Formula & Symmetry & Method & Cell volume V [Å³] & Number of atoms in the cell \\
\hline
HfZrN & Pmn21 & SOGGA & 91.68 & 6 \\